DFT results

1. Er3CuGeS7 (space group P63, #173): DFT (r2SCAN) maximum squared thickness-shear coupling factor 23.7 %, largest effective e$_{31}$ of a substrate-clamped film 1.57 C/m2, energy harvesting figure of merit in the optimum orientation 14.1 GPa
2. FeMg$_{2}$O$_{6}$Ru (space group R3, #146): r²SCAN+U and HSE06 maximum squared thickness-shear coupling factor 7.9 %, largest effective e$_{31}$ of a substrate-clamped film 0.95 C/m2, energy harvesting figure of merit in the optimum orientation 4.9 GPa
3. CuInMnTe$_{3}$ (space group Cm, #8): r²SCAN+rVV10 and PBEsol+U maximum squared thickness-shear coupling factor 0.2 %, largest effective e$_{31}$ of a substrate-clamped film 0.09 C/m2, energy harvesting figure of merit in the optimum orientation 0.08 GPa
4. ordered RuSb$_{0.5}$As$_{1.5}$ (space group Pm, #6): DFT (r2SCAN) maximum squared thickness-shear coupling factor 0.1 %, largest effective e$_{31}$ of a substrate-clamped film 0.15 C/m2, energy harvesting figure of merit in the optimum orientation 0.08 GPa
5. NbO$_{4}$Ti (space group I4$_{1}$md, #109): PBEsol+U maximum squared thickness-shear coupling factor 1.5 %, largest effective e$_{31}$ of a substrate-clamped film 1.44 C/m2, energy harvesting figure of merit in the optimum orientation 2.2 GPa
6. FeLiO$_{4}$Si (space group Pc, #7): r²SCAN+U and HSE06 maximum squared thickness-shear coupling factor 6.7 %, largest effective e$_{31}$ of a substrate-clamped film 0.49 C/m2, energy harvesting figure of merit in the optimum orientation 3.7 GPa
7. C$_{2}$H$_{6}$N$_{4}$O$_{4}$PRb (space group Fdd2, #43): r²SCAN+rVV10 and r²SCAN maximum squared thickness-shear coupling factor 1.1 %, largest effective e$_{31}$ of a substrate-clamped film 0.06 C/m2, energy harvesting figure of merit in the optimum orientation 0.09 GPa
8. BeCdSn2P4 (space group I-4): DFT (r2SCAN) maximum squared thickness-shear coupling factor 0.0 %, largest effective e$_{31}$ of a substrate-clamped film 0.03 C/m2, energy harvesting figure of merit in the optimum orientation 0 GPa
9. As$_{2}$CaF$_{2}$Fe$_{2}$Sr (space group P4mm, #99): r²SCAN and PBEsol+U maximum squared thickness-shear coupling factor 0.3 %, largest effective e$_{31}$ of a substrate-clamped film 0.16 C/m2, energy harvesting figure of merit in the optimum orientation 0.14 GPa
10. Rb$_{2}$Te$_{2}$ (space group P$\bar{6}$2m, #189): r²SCAN+rVV10 and r²SCAN maximum squared thickness-shear coupling factor 0.1 %, largest effective e$_{31}$ of a substrate-clamped film 0.03 C/m2, energy harvesting figure of merit in the optimum orientation 0.02 GPa
11. Al2BiP (space group I-42d): r²SCAN+rVV10 and r²SCAN maximum squared thickness-shear coupling factor 0.3 %, largest effective e$_{31}$ of a substrate-clamped film 0.13 C/m2, energy harvesting figure of merit in the optimum orientation 0.14 GPa
12. gamma-MnSe: r²SCAN and HSE06 maximum squared thickness-shear coupling factor 1.5 %, largest effective e$_{31}$ of a substrate-clamped film 0.22 C/m2, energy harvesting figure of merit in the optimum orientation 0.7 GPa
13. AlGaSe$_{6}$Zn$_{3}$ (space group R3, #146): DFT (r2SCAN) maximum squared thickness-shear coupling factor 0.3 %, largest effective e$_{31}$ of a substrate-clamped film 0.08 C/m2, energy harvesting figure of merit in the optimum orientation 0.08 GPa
14. hemimorphite (Zn$_{4}$Si$_{2}$O$_{7}$(OH)$_{2}$·H$_{2}$O): DFT (r2SCAN) maximum squared thickness-shear coupling factor 4.8 %, largest effective e$_{31}$ of a substrate-clamped film 0.44 C/m2, energy harvesting figure of merit in the optimum orientation 3.9 GPa
15. CsGdS$_{4}$Si (space group P2$_{1}$2$_{1}$2$_{1}$, #19): r²SCAN+rVV10 and HSE06 maximum squared thickness-shear coupling factor 0.0 %, largest effective e$_{31}$ of a substrate-clamped film 0.04 C/m2, energy harvesting figure of merit in the optimum orientation 0.02 GPa
16. In$_{3}$O$_{4}$P (space group P6$_{3}$, #173): DFT (r2SCAN) maximum squared thickness-shear coupling factor 0.1 %, largest effective e$_{31}$ of a substrate-clamped film 0.08 C/m2, energy harvesting figure of merit in the optimum orientation 0.04 GPa
17. CdGeLi$_{2}$S$_{4}$ (space group Pmn2$_{1}$, #31): DFT (r2SCAN) maximum squared thickness-shear coupling factor 3.7 %, largest effective e$_{31}$ of a substrate-clamped film 0.32 C/m2, energy harvesting figure of merit in the optimum orientation 1.4 GPa
18. LaVN3 (space group P1): DFT (r2SCAN) maximum squared thickness-shear coupling factor 20.9 %, largest effective e$_{31}$ of a substrate-clamped film 2.09 C/m2, energy harvesting figure of merit in the optimum orientation 13.9 GPa
19. As$_{4}$Ga$_{4}$SZn (space group R3m, #160): DFT (r2SCAN) maximum squared thickness-shear coupling factor 0.6 %, largest effective e$_{31}$ of a substrate-clamped film 0.20 C/m2, energy harvesting figure of merit in the optimum orientation 0.4 GPa
20. Ca4Bi6O13 (space group Amm2): DFT (r2SCAN) maximum squared thickness-shear coupling factor 4.6 %, largest effective e$_{31}$ of a substrate-clamped film 0.80 C/m2, energy harvesting figure of merit in the optimum orientation 5.1 GPa
21. Ca3P4 (space group Fdd2): DFT (r2SCAN) maximum squared thickness-shear coupling factor 0.3 %, largest effective e$_{31}$ of a substrate-clamped film 0.21 C/m2, energy harvesting figure of merit in the optimum orientation 0.35 GPa
22. NaZn(CO3)(OH) (space group Pc): DFT (r2SCAN) maximum squared thickness-shear coupling factor 10.9 %, largest effective e$_{31}$ of a substrate-clamped film 0.78 C/m2, energy harvesting figure of merit in the optimum orientation 6.8 GPa
23. HfMnO$_{6}$Ti (space group P4$_{2}$nm, #102): r²SCAN+U and HSE06 maximum squared thickness-shear coupling factor 0.0 %, largest effective e$_{31}$ of a substrate-clamped film 0.05 C/m2, energy harvesting figure of merit in the optimum orientation 0.01 GPa